DFT results

formula  symmetry  case  functional  remark  result
monoclinic Ga4Sc2La3  C2/m, no. 12  -  r2SCAN meta-GGA  metallic, and in good metals electrons carry most of the heat  Pugh ratio (K/G) 1.85; longitudinal sound velocity 4.16 km s⁻¹; vt 2.33 km s⁻¹; average speed of sound 2.60 km s⁻¹; Debye temp. 261 K; lower limit of lattice thermal conductivity 0.56 W/(m·K)
KNaS  Pnma  -  r2SCAN meta-GGA  -  specific isochoric heat capacity cv at T = 298 K 0.757 J/(g K)
tetragonal AlIrNbLi  P4222, no. 93  -  DFT (PBEsol)  -  E_f -0.30 eV per atom
2H-TaS2  P63/mmc, no. 194  uniaxially strained by -1.5% along [11-20]  rVV10  -  lowest q = 0 optical phonon frequency ν_opt (minus sign if imaginary) 24.56 cm⁻¹
tetragonal Ru4MoHf5  P4/mmm, no. 123  -  r2SCAN meta-GGA  -  n(Hf 5d) per atom summed over filled states 2.9; hafnium 5d band centre (filled states only, Fermi level at zero) -2.58 eV; n(Mo 4d) per atom summed over filled states 5.4; molybdenum 4d band centre (filled states only, Fermi level at zero) -1.58 eV; n(Ru 4d) per atom summed over filled states 7.4; ruthenium 4d band centre (filled states only, Fermi level at zero) -2.61 eV
tetragonal CrFeGeSe4  P4122, no. 91  -  r2SCAN meta-GGA  -  local magnetic moment on Fe 3.20 μ_B; local magnetic moment on Cr 2.88 μ_B; local magnetic moment on Ge -0.06 μ_B
trigonal MgGeTeO6  P-31c, no. 163  -  r2SCAN meta-GGA  -  Pugh ratio (K/G) 1.75; longitudinal sound velocity 6.68 km s⁻¹; vt 3.80 km s⁻¹; average speed of sound 4.23 km s⁻¹; Debye temp. 569 K; lower limit of lattice thermal conductivity 1.6 W/(m·K)
orthorhombic TiSc2O5  Cmcm, no. 63  -  r2SCAN shifted to the HSE06 gap  -  static index of refraction (electronic only) 2.02; clamped-ion dielectric permittivity ε(∞) 4.08; real part of the complex refractive index at 589 nm 2.07; static electronic birefringence 0.041; Δn(589 nm) 0.044; Abbe number 31
Cu3Au-type HfIr3(100) on 413 MAX phase AlTi4N3(0001)  -  -  r2SCAN+rVV10  -  work of separation (WoS) 6.42 J/m^2; minimum atom–atom distance between film and substrate 2.39 Å; ΔΦ (HfIr3 relative to AlTi4N3) 0.301 eV
rhombohedral RhK2Te3O12  R-3m, no. 166  -  r2SCAN meta-GGA  -  E_above_hull 0.0 meV atom⁻¹; cohesive energy Ec 3.91 eV per atom; ρ_calc 4.91 g/cm³; ΔHf (incl. SOC) -1.234 eV per atom
monoclinic CrRbTeS  Cm, no. 8  -  PET-OMat-S (machine-learned potential)  -  volume per atom 26.9 A^3/atom
orthorhombic WP2(021) on cubic ZnS(110)  -  -  r2SCAN+rVV10  this method failed a lab check: work of separation  work of separation (WoS) 0.61 J/m^2
monoclinic Cu3Ca2Si  Cm, no. 8  -  r2SCAN meta-GGA  -  Si-site Vzz 1.52 ×10²¹ V/m²; Si-site field-gradient asymmetry parameter 0.05
Sc2InGaN4  P4mm  -  DFT (PBEsol)  -  E_f -1.00 eV per atom
CaB2O4-I  -  n-type conduction  r2SCAN+SOC  -  maximum S²σ/τ at 300 K 3.1 ×10¹⁰ W/(m K² s); maximum S²σ/τ at 600 K 9.0 ×10¹⁰ W/(m K² s); maximum S²σ/τ at 900 K 16 ×10¹⁰ W/(m K² s)
hexagonal CdLiBO3  P-6, no. 174  T = 600 K  r2SCAN meta-GGA  -  phononic part of the thermal conductivity for heat flow along the crystallographic a axis 2.2 W/(m·K); phonon thermal conductivity along b 2.2 W/(m·K); lattice thermal conductivity along the c axis 5.5 W/(m·K)